Simulation summary

Task: estimate the r2SCAN result for FeInZrSe3 (space group #63).
Answer: Fermi-level density of states 0.24 per eV per atom

Task: estimate the r2SCAN result for ordered Ba0.5Ca0.5Si (space group #38).
Answer: Fermi-level density of states 0.30 per eV per atom

Q: What does r2SCAN+rVV10 give for InZr2S4 (space group #10)?
A: The Fermi-level density of states is 0.35 per eV per atom.

Q: What does r2SCAN give for HfCu3Zn (space group #11)?
A: The Fermi-level density of states is 0.42 per eV per atom.